First-principles data

## Nowotny–Juza LiZnAs
revPBE results
unit cell volume: 219.1 Å³
number of atoms in the cell: 12

## CuAlNF (space group P3m1)
WC results
conventional cell volume: 46.95 Å³
number of atoms in the cell: 4

## Zn$_{2}$MoO$_{4}$(TeO$_{3}$) (space group P2$_{1}$, no. 4)
optB86b-vdW results
unit-cell volume (Z = 2): 312.0 Å³

## Cd3SSeTe (space group Cc)
PBE+D3(BJ) results
unit cell volume (24 atoms): 711.3 Å³

## TaZrW2C4 (space group P2/m)
HSE06 results
unit cell volume (Z = 1): 87.49 Å³
volume per atom: 10.94 Å³

## HfWTi$_{2}$O$_{8}$ (space group Cm, no. 8)
PET-MAD-S 1.6 (machine-learned potential) results
conventional cell volume (Z = 2): 306.4 Å³

## AuBF5 (space group P4/n)
r2SCAN+D3(BJ) results
volume of the conventional unit cell (Z = 2): 179.2 Å³

## Rb$_{2}$MgMnF$_{6}$ (space group P4/mmm, no. 123)
PBEsol results
remark: not the ground state
volume of the unit cell: 141.9 Å³
number of atoms in the cell: 10

## Tl$_{2}$Ge$_{3}$Cl$_{8}$ (space group C2/m, no. 12)
r2SCAN+rVV10 results
conventional cell volume (Z = 2): 747.2 Å³

## IrSn$_{2}$ (space group P4$_{2}$/mnm, no. 136)
r2SCAN results
volume of the unit cell (Z = 2): 148.6 Å³

## Mn$_{2}$Cu$_{2}$N (space group P4/mmm, no. 123)
PBEsol results
cell volume (5 atoms): 55.73 Å³

## Cs$_{2}$BaCaSb$_{2}$ (space group P4/nmm, no. 129)
r2SCAN+rVV10 results
unit cell volume: 559.0 Å³
number of formula units Z: 2
volume per atom: 46.58 Å³